monoclinic LaZrFe4Si4 (No. 12); SevenNet-0 (machine-learned potential); unit-cell volume (Z = 2) 297.4 Å³
tetragonal MnCu5P (No. 123); PBEsol; unit cell volume 88.57 Å³; number of formula units Z 1
cubic Bi12O16(AsO4) (No. 197); r²SCAN; unit-cell volume 1084 Å³; number of atoms in the cell 66
D03 triiron silicide; SCAN (remark: doubtful); unit cell volume 174.9 Å³; number of atoms in the cell 16
rhombohedral HgSn13Se26 (No. 148); r²SCAN+rVV10; cell volume V (hexagonal axes, 120 atoms) 3199 Å³
rhombohedral SiSn (No. 160); GFN1-xTB (tight binding); unit cell volume (hexagonal axes) 820.0 Å³; number of formula units Z 15
tetragonal SrMg6P2 (No. 123); r²SCAN; unit cell volume (9 atoms) 201.6 Å³; volume per atom 22.40 Å³
Zr3ReAl3Si2 (P-62m); r²SCAN; volume of the conventional unit cell 155.3 Å³; number of atoms in the cell 9; volume per atom 17.25 Å³
tetragonal Sc2GaAlN4 (No. 99); MACE-MPA-0 (machine-learned potential); cell volume 84.17 Å³; number of formula units Z 1
trigonal VZrTiN3 (No. 156); PBEsol; cell volume V 59.09 Å³; number of atoms in the cell 6
monoclinic SbSO3F (No. 11); HSE06; volume of the conventional unit cell (Z = 2) 215.8 Å³
orthorhombic BaInCuS3 (No. 63); WC; unit cell volume (Z = 4) 517.0 Å³
monoclinic K3AsBr6 (No. 14); r²SCAN+rVV10; cell volume 658.4 Å³; number of atoms in the cell 20; volume per atom 32.92 Å³
tetragonal NdMnPO (No. 129); r²SCAN; unit-cell volume 140.1 Å³; number of atoms in the cell 8; volume per atom 17.51 Å³
CaNi4Mn3O12 (Im-3); r²SCAN; unit cell volume 374.0 Å³; number of atoms in the cell 40
hexagonal SrMg2Pt3 (No. 191); PBEsol; unit cell volume (Z = 1) 114.6 Å³
orthorhombic Co5AgAl6 (No. 65); PBEsol; volume of the unit cell (Z = 2) 288.6 Å³
monoclinic Ca2SiTe4 (No. 11); r²SCAN; unit cell volume (Z = 2) 454.5 Å³
β-elemental tin; revTPSS; cell volume V 107.0 Å³; number of atoms in the cell 4
monoclinic Al4PAs2Sb (No. 8); PBEsol; cell volume 378.6 Å³; number of formula units Z 2; volume per atom 23.66 Å³
orthorhombic Ta2NbSi6 (No. 21); LDA; cell volume V 253.9 Å³; number of atoms in the cell 18
monoclinic K2EuSiSe5 (No. 14); LDA; volume of the conventional unit cell 937.8 Å³; number of formula units Z 4; volume per atom 26.05 Å³
Ag4Au4Sn (Imm2); HSE06; unit cell volume 327.2 Å³; number of atoms in the cell 18
RbAgBr3 (C2/m); r²SCAN+rVV10; conventional cell volume 607.2 Å³; number of atoms in the cell 20; volume per atom 30.36 Å³